* NbCrN on GaAs(001): r²SCAN with HSE06 band edges (remark: this method failed its lab check) electron barrier height 0.49 eV, hole barrier height 0.74 eV